Task: estimate the MACE-MPA-0 (machine-learned potential) result for Ti3In2Se6 in C2/m.
Answer: volume of the unit cell (22 atoms) 523.7 Å³

Q: What does PBEsol give for infinite-layer CaFeO₂ in #123?
A: The volume of the conventional unit cell is 45.41 Å³, the number of formula units Z is 1 and the volume per atom is 11.35 Å³.